{"compound": "bismuth tungsten oxide Bi₂WO₇", "space_group": "#107", "method": "r²SCAN+rVV10", "net magnetic moment [μB per formula unit]": 0.00}
{"compound": "AsSe₃Tl₃", "space_group": "#160", "method": "r²SCAN+rVV10", "total spin moment per formula unit [μB]": 0.00}
{"compound": "manganese vanadium oxide MnVO₄", "space_group": "#63", "method": "HSE06 hybrid DFT", "total magnetic moment per formula unit [μB]": 0.00}
{"compound": "Hf3O5", "space_group": "P21", "method": "r2SCAN meta-GGA", "remark": "the magnetic order is undecided", "total magnetization [μB per formula unit]": 0.2}
{"compound": "Sc2HfCo5B2", "space_group": "P4/mbm", "method": "r2SCAN meta-GGA", "total spin moment [μB per formula unit]": 0.28}
{"compound": "titanium niobium carbide Ti₅NbC₅", "space_group": "#12", "method": "r2SCAN meta-GGA", "net magnetic moment [μB/formula unit]": 0.00}
{"compound": "intermetallic Y₃CoZn₂", "space_group": "#123", "method": "r2SCAN meta-GGA", "remark": "another spin order may be lower", "magnetic moment [μB/formula unit]": 0.53}
{"compound": "V2CrS4Se2", "space_group": "P3m1", "method": "HSE06 hybrid DFT", "remark": "doubtful: the run may have ended in a false, metastable or unconverged electronic or spin state; another spin order may be lower", "magnetic moment per formula unit [μB]": 1.99}
{"compound": "CuMg₁₂MoTe₁₆Zn₂", "space_group": "#121", "method": "r²SCAN+rVV10", "remark": "the magnetic order is undecided", "total spin moment [μB per formula unit]": 3.00}
{"compound": "CCrN₂Nb₂", "space_group": "#139", "method": "DFT-LDA", "remark": "another spin order may be lower", "magnetic moment [μB/formula unit]": 1.74}
{"compound": "Mg24Zn4CrV3O32", "space_group": "C2/m", "method": "r²SCAN+U", "magnetic moment per formula unit [μB]": 0.00}
{"compound": "vanadium selenide V₃Se₅", "space_group": "#11", "method": "r²SCAN+rVV10", "magnetic moment per formula unit [μB]": 5.00}
{"compound": "CaCoMoO₆Sr", "space_group": "#85", "method": "GAM", "remark": "another spin order may be lower", "net magnetic moment [μB/formula unit]": 3.0}
{"compound": "tungsten rhenium selenide WReSe₄", "space_group": "#187", "method": "DFT (PBE)", "remark": "another spin order may be lower", "net magnetic moment [μB/formula unit]": 0.62}
{"compound": "intermetallic Mn₃FePt₄Ni₅", "space_group": "#8", "method": "r2SCAN meta-GGA", "remark": "not the ground state", "M_tot per f.u. [μB]": 19.72}
{"compound": "ErSi2", "space_group": "P6/mmm", "method": "DFT-LDA", "remark": "another spin order may be lower", "M_tot per f.u. [μB]": 2.46}